crystal	space group	functional	average distance between Ta and its 6 nearest neighbours [Å]	average distance between Nb and its 6 nearest neighbours [Å]
monoclinic Ta<sub>3</sub>NbO<sub>10</sub>	No. 8	GGA-PBEsol	1.988	1.994